First-principles data

1. La2MgNi4Sn3 (space group P-4m2): r2SCAN meta-GGA principal EFG component V_zz at the La site 3.84 ×10²¹ V/m², EFG asymmetry parameter η at the La site 0.92, magnitude of C_Q(La) 19.1 MHz, highest ν_NQR(La) 3.73 MHz, principal EFG component V_zz at the Mg site 1.14 ×10²¹ V/m², EFG asymmetry parameter η at the Mg site 0.00